crystal; symmetry; method; lowest optical phonon at the zone centre (negative if imaginary) [cm⁻¹]; mean electronic relative permittivity; mean linear thermal expansion coefficient at 300 K [10⁻⁶/K]; mean Grüneisen parameter at 300 K; heat capacity at constant pressure at 300 K [J/(mol K)]; entropy at 298.15 K [J/(mol K)]
NbO6Rb2Ta; R3m, #160; GGA-PBEsol; 139.5; 5.532; 5.521; 0.811; 202.7; 215.6